First-principles data

1. Sr2Os2O7 [Fd-3m, No. 227]: r2SCAN atomic volume 13.0 Å3/atom
2. Ba2Sr(PO4)2 [R-3m]: r2SCAN+rVV10 atomic volume 14.0 Å3/atom